Task: estimate the PBE result for In2VI4 in Pbam, orthorhombic.
Answer: magnetic moment 3.00 μB/formula unit

Task: estimate the r²SCAN+rVV10 result for Ba2PBr in R-3m, rhombohedral.
Answer: total spin moment 0.00 μB/formula unit

Q: What does r²SCAN+U give for Co2Mn3O8 in Pmn21?
A: The magnetic moment is 3.00 μB/formula unit.

Q: What does r2SCAN give for LiCaCuSiS4 in Pc?
A: The total magnetic moment is 0.00 μB/formula unit.

Task: estimate the r2SCAN result for Nd3Si6N11 in P-421m, tetragonal (remark: 4f moments left out).
Answer: total spin moment 0.00 μB per formula unit

Q: What does r2SCAN give for K3Y(BO3)2 in Pnnm, orthorhombic?
A: The magnetic moment is 0.00 μB/formula unit.

Q: What does TASK give for AmCl3 in P63/m, hexagonal?
A: The total magnetic moment per formula unit is 6.0 μB.

Q: What does PBE+U give for Ba4VTaO8 in C2/m, monoclinic (remark: another spin order may be lower)?
A: The total spin moment per formula unit is 1.76 μB.

Task: estimate the r²SCAN+rVV10 result for Pd2AuBr6 in C2/m, monoclinic.
Answer: magnetic moment per formula unit 0.00 μB

Task: estimate the rVV10 result for Hf2VS2Se3Te in Cm, monoclinic (remark: another spin order may be lower).
Answer: total spin moment 1.27 μB per formula unit

Q: What does r²SCAN+U give for Ca10CoCr9O38(O2) in C2, monoclinic?
A: The total magnetic moment is 2.99 μB/formula unit.

Q: What does r²SCAN+U give for InMoO3 in P-1, triclinic?
A: The net magnetisation per formula unit is 0.5 μ_B.

Q: What does PBE give for LuTiCo11 in Imm2, orthorhombic (remark: another spin order may be lower)?
A: The total magnetic moment is 14.94 μB per formula unit.

Task: estimate the r2SCAN result for PtCu3Ga4Al4 in P-43m, cubic.
Answer: M_tot 0.00 μB per formula unit

Q: What does PBEsol give for PbSnO3 in R3c, rhombohedral?
A: The magnetic moment is 0.00 μB/formula unit.

Task: estimate the r²SCAN+rVV10 result for AgHg2BS4 in Pmn21, orthorhombic.
Answer: total magnetic moment per formula unit 0.00 μB